Simulation summary

With r2SCAN+rVV10, we obtain for a-Si-C-N (31 at.% C and 12 at.% N, balance Si, ρ = 2.736 g/cm³) (remark: a learned potential made the glass) a mean Born effective charge (BEC) on carbon atoms of -2.73 e, a mean Born effective charge (BEC) on nitrogen atoms of -3.20 e and a mean Born effective charge (BEC) on silicon atoms of 2.16 e.